* Ni2CuAl (space group Fm-3m): r2SCAN meta-GGA average Ni Bader charge -0.89 e, average Cu Bader charge -0.11 e, average Al Bader charge 1.88 e
* F₇HfRb₃ (space group No. 8): r2SCAN meta-GGA average Rb Bader charge 0.92 e, average Hf Bader charge 2.91 e, average F Bader charge -0.81 e
* Na2CePuBr8 (space group P2/m): r²SCAN+U average Na Bader charge 0.89 e, average Ce Bader charge 2.01 e, average Pu Bader charge 1.97 e, average Br Bader charge -0.72 e
* BeCoPt₄ (space group No. 123): r2SCAN meta-GGA average Co Bader charge 0.66 e, average Pt Bader charge -0.58 e, average Be Bader charge 1.65 e
* NiO₆RuSb (space group No. 163): r²SCAN+U average Ni Bader charge 1.44 e, average Ru Bader charge 2.11 e, average Sb Bader charge 3.03 e, average O Bader charge -1.10 e
* La₄Pd₄Sr (space group No. 87): r2SCAN meta-GGA average Sr Bader charge 1.26 e, average La Bader charge 1.34 e, average Pd Bader charge -1.65 e
* Pt₅RhZn₆ (space group No. 10): r2SCAN meta-GGA average Rh Bader charge -0.40 e, average Pt Bader charge -0.69 e, average Zn Bader charge 0.64 e
* La4CoPdI2 (space group P2/m): r²SCAN+rVV10 average La Bader charge 1.28 e, average Co Bader charge -1.77 e, average Pd Bader charge -1.71 e, average I Bader charge -0.82 e
* Au₂Cu₂Sb (space group No. 127): r2SCAN meta-GGA average Cu Bader charge 0.26 e, average Au Bader charge -0.42 e, average Sb Bader charge 0.32 e
* C₁₀H₈N₈Pt (space group No. 15): r²SCAN+rVV10 average Pt Bader charge 0.84 e, average C Bader charge 0.20 e, average N Bader charge -0.47 e, average H Bader charge 0.12 e
* Ru₂ScSn (space group No. 123): r2SCAN meta-GGA average Sc Bader charge 1.55 e, average Ru Bader charge -1.04 e, average Sn Bader charge 0.53 e
* Al₂InPd₈ (space group No. 12): r2SCAN meta-GGA average Pd Bader charge -0.58 e, average In Bader charge 0.79 e, average Al Bader charge 1.93 e
* La2RhIrGe4 (space group Amm2): r2SCAN meta-GGA average La Bader charge 1.58 e, average Rh Bader charge -0.93 e, average Ir Bader charge -1.26 e, average Ge Bader charge -0.24 e
* Cu2MnSn (space group Fm-3m): r2SCAN meta-GGA average Cu Bader charge -0.33 e, average Mn Bader charge 0.67 e, average Sn Bader charge -0.01 e
* Co₂MoZn (space group No. 225): r2SCAN meta-GGA average Mo Bader charge 0.55 e, average Co Bader charge -0.33 e, average Zn Bader charge 0.10 e
* ZrNbSi (space group Pnma): r2SCAN meta-GGA average Zr Bader charge 1.37 e, average Nb Bader charge 0.32 e, average Si Bader charge -1.69 e
* Pt₃Si₄TaY₂ (space group No. 115): r2SCAN meta-GGA average Y Bader charge 1.79 e, average Ta Bader charge 0.99 e, average Pt Bader charge -2.13 e, average Si Bader charge 0.46 e
* Au₄Pd₅W (space group No. 123): r2SCAN meta-GGA average W Bader charge 0.82 e, average Pd Bader charge -0.09 e, average Au Bader charge -0.10 e
* CrCuPd₃ (space group No. 15): r2SCAN meta-GGA average Cr Bader charge 0.99 e, average Pd Bader charge -0.38 e, average Cu Bader charge 0.14 e
* BaRh₃Si₆ (space group No. 63): r2SCAN meta-GGA average Ba Bader charge 1.21 e, average Rh Bader charge -1.17 e, average Si Bader charge 0.38 e
* Te₄Zr₅ (space group No. 87): r2SCAN meta-GGA average Zr Bader charge 1.02 e, average Te Bader charge -1.27 e
* Ge₄PdPt₃ (space group No. 6): r2SCAN meta-GGA average Pd Bader charge -0.28 e, average Pt Bader charge -0.66 e, average Ge Bader charge 0.57 e
* As₂NiRhSr (space group No. 119): r2SCAN meta-GGA average Sr Bader charge 1.44 e, average Ni Bader charge 0.06 e, average Rh Bader charge -0.39 e, average As Bader charge -0.55 e
* Sr₂YRuO₆ (strontium yttrium ruthenate) (space group No. 225): r2SCAN meta-GGA average Sr Bader charge 1.65 e, average Y Bader charge 2.18 e, average Ru Bader charge 2.19 e, average O Bader charge -1.28 e
* AlNi₂Pt₂Ti₂Zn (space group No. 115): r2SCAN meta-GGA average Ti Bader charge 1.54 e, average Ni Bader charge -0.56 e, average Pt Bader charge -2.07 e, average Zn Bader charge 0.29 e, average Al Bader charge 1.88 e
* CSc₆Se₂ (space group No. 14): r2SCAN meta-GGA average Sc Bader charge 1.00 e, average C Bader charge -2.41 e, average Se Bader charge -1.80 e
* Cs₂O₅Te₂ (space group No. 61): r2SCAN meta-GGA average Cs Bader charge 0.87 e, average Te Bader charge 2.26 e, average O Bader charge -1.25 e
* CuNi₄Pd (space group No. 12): r2SCAN meta-GGA average Ni Bader charge 0.08 e, average Pd Bader charge -0.39 e, average Cu Bader charge 0.08 e
* SrCaZn2Ge2 (space group P-3m1): r2SCAN meta-GGA average Sr Bader charge 1.39 e, average Ca Bader charge 1.42 e, average Zn Bader charge -0.12 e, average Ge Bader charge -1.29 e
* NiS₆Ta₂ (space group No. 12): r²SCAN+rVV10 average Ni Bader charge 0.51 e, average Ta Bader charge 2.10 e, average S Bader charge -0.79 e
* β1-Mg₃Nd: r2SCAN meta-GGA average Nd Bader charge 0.51 e, average Mg Bader charge -0.17 e
* orthorhombic perovskite thulium nickelate: r²SCAN+U average Tm Bader charge 2.22 e, average Ni Bader charge 1.43 e, average O Bader charge -1.22 e